Simulation summary

Formula	System	Method	Theoretical electronic gap between occupied and empty levels [eV]	Total spin moment per cell [μB]	Maximum site-projected spin moment [μB]
monoclinic InNbO4	strontium replacing niobium (Sr_Nb), 1 in every 4 substituted	DD-r2SCANH	2.521	3	0.662